Calculated properties

Y2MgRu2 [P4/mbm] by r²SCAN => nearest neighbours (Ru–Ru) 2.52 Å, nearest neighbours (Mg–Ru) 2.81 Å, nearest neighbours (Y–Ru) 2.90 Å
C18H18N2O6 [P-1] by r2SCAN+rVV10 => formation energy -0.29 eV/atom
K2Na2ThO4 [C2/m] by r²SCAN => quadrupole coupling size (Na) 4.16 MHz, highest NQR line (Na) 2.37 MHz, field gradient Vzz (Th) 47.1 ×10²¹ V/m², field gradient's asymmetry (Th) 0.11, quadrupole coupling size (Th) 3543 MHz, highest NQR line (Th) 1061 MHz
Tl2InSbSe4 [R-3m] by r²SCAN => volume 28.0 Å³/atom
CaO2 [Immm] by GAM => shear modulus (Hill average) 41.63 GPa, Young's modulus (Hill average) 108.1 GPa, Poisson's ratio (Hill average) 0.298, longitudinal speed of sound in a polycrystal 6.940 km/s, transverse speed of sound in a polycrystal 3.720 km/s, elastic Debye temperature 522.5 K
K2AgIrBr6 [P-3m1] by r2SCAN+rVV10 => net magnetic moment 0.00 μB/atom
In4SnTe7 [Pmn2_1] by r2SCAN+rVV10 => elastic constant (C11) 34.3 GPa, elastic constant (C12) 13.2 GPa, elastic constant (C13) 7.3 GPa, elastic constant (C22) 32.6 GPa, elastic constant (C23) 4.9 GPa, elastic constant (C33) 44.8 GPa
InSb-I by r2SCAN+rVV10 => specific heat at 300 K 0.205 J/(g K)
LaRh2Ge [Cmcm] by r²SCAN => elastic constant (C44) 41.6 GPa, elastic constant (C55) 64.6 GPa, elastic constant (C66) 35.8 GPa
NaLa6OsI12 [R-3] by r2SCAN+rVV10 => electron density of states mass 15 m_e, effective density of conduction states at 300 K 1.5e+21 per cm³, distance to the next conduction band of its spin 0.00 eV, hole density of states mass 11 m_e, effective density of valence states at 300 K 9.8e+20 per cm³, distance to the next valence band of its spin 0.00 eV
MoNi12Sn3 [P4/mmm] by r²SCAN => log moment slope with log volume 2.79, hydrostatic bulk modulus 198 GPa
Ba2CaAu2 [P4/mbm] by r²SCAN => permittivity at 633 nm (ε1) -7.6, permittivity at 633 nm (ε2) 9.0
LaGdO2Te [I4mm] by r2SCAN shifted to the HSE06 gap => refractive index at long wavelengths 2.51, electronic permittivity 6.31, refractive index at 589 nm 2.71, birefringence at long wavelengths 0.179, birefringence at 589 nm 0.280, onset of direct absorption at 1 per μm 2.61 eV
half-Heusler HfPdSn by r²SCAN => isochoric specific heat at 298 K 0.178 J/(g K)
Ga2Te2ICl [Cm] by r2SCAN+rVV10 => band centre from the valence band top (filled shells, Te 5p) -2.19 eV, electrons per atom (filled shells, I 5p) 5.2, band centre from the valence band top (filled shells, I 5p) -1.68 eV, electrons per atom (filled shells, Cl 3p) 5.4, band centre from the valence band top (filled shells, Cl 3p) -2.87 eV
AgAlP2S6 [Fdd2], Cl on S's site, site 16b at 0.03 0.27 0.66 by HSE => transition level above valence band (+1/-1) 1.56 eV, transition level below conduction band (+1/-1) 1.60 eV
Zn2Sn2Sb3As [C2] by r2SCAN+rVV10 => density 5.69 g/cm³, energy above competing phases 11 meV/atom, cohesive energy 2.81 eV/atom
NaLiBeS2 [P3m1] by r2SCAN+rVV10 => density 2.13 g/cm³, energy above competing phases 76 meV/atom, cohesive energy 3.83 eV/atom
WP [P-6m2] by HSE12s => density of states within about 0.4 eV of the Fermi level 0.322 states/eV per atom
film of Bi2Sn2O7 (110) on Gd2Ti2O7 (110) by r2SCAN+rVV10 => work of separation 2.45 J/m², shortest distance across 1.96 Å
NaScTe2 [R-3m] by r2SCAN+rVV10 => nearest neighbours (Sc–Te) 2.94 Å, nearest neighbours (Na–Te) 3.18 Å
Ca2PtCu4Ge3 [P-4m2] by r²SCAN => unscreened plasma energy of free electrons 5.01 eV, least unscreened plasma energy over polarisations 2.28 eV, lowest plasmon 14.06 eV, plasmonic quality −ε1/ε2 at 633 nm 0.96, sunlight absorbed by an opaque piece 33 %, daylight through a 10 nm film 37 %
ScS [P6_3/mmc], spin-orbit: if heavy by r²SCAN => logarithmic mean energy of the phonons that couple in r2SCAN, with any correction for spin-orbit coupling 24.5 meV, product of λ and the phonons' mean square energy in r2SCAN, with any correction for spin-orbit coupling 240 meV²
Ba3Ca2SnS6 [C2] by MACE-MPA-0 (machine-learned potential) => shear modulus (Hill average) 23.99 GPa, Young's modulus (Hill average) 59.61 GPa, Poisson's ratio (Hill average) 0.243, longitudinal speed of sound in a polycrystal 4.312 km/s, transverse speed of sound in a polycrystal 2.514 km/s, elastic Debye temperature 269.3 K
TiNiCo2 [P4/mmm], at 5 GPa by GGA-PBEsol => orbital moment of the most magnetic element 0.044 μB
amorphous C57Si22H21 at 2.175 g/cm³ by r2SCAN+rVV10 (remark: a learned potential made the glass) => Cahill-Pohl minimum thermal conductivity at 300 K 1.6 W/(m K), Cahill-Pohl minimum thermal conductivity at high temperature 2.3 W/(m K), longitudinal speed of sound 8.96 km/s, transverse speed of sound 5.13 km/s
BaLaCuTeSe2 [Cmcm] by r2SCAN+rVV10 => highest mode slope 3.0 cm-1/GPa, highest mode Gruneisen parameter 0.60, least Gruneisen parameter of modes from 50 cm-1 0.5, bulk modulus 37 GPa
Mg2GaSbO6 [R3], Mössbauer hyperfine parameters of 121Sb by r²SCAN => isomer shift against InSb (Sb) 7.94 mm/s, quadrupole coupling (Sb) -0.66 mm/s, field gradient Vzz (Sb) 1.51 ×10²¹ V/m², field gradient's asymmetry (Sb) 0.00
HfCuZn [Immm] by r²SCAN => states at Fermi level with spin-orbit coupling 0.71 per eV per atom, cohesive energy with spin-orbit coupling 3.98 eV/atom
K3LaTe2O9 [P6_3/mmc] by r²SCAN => field gradient Vzz (La) -2.73 ×10²¹ V/m², field gradient's asymmetry (La) 0.00, quadrupole coupling size (La) 13.6 MHz, highest NQR line (La) 2.91 MHz, field gradient Vzz (Te) 3.61 ×10²¹ V/m², field gradient's asymmetry (Te) 0.00
WV2MoSe8 [Cm], -0.8% biaxial strain in the (100) plane by vdW-DF-cx => computed band gap 0.00 eV
BaSr2Cu4 [Immm] by HSE => formation energy -0.04 eV/atom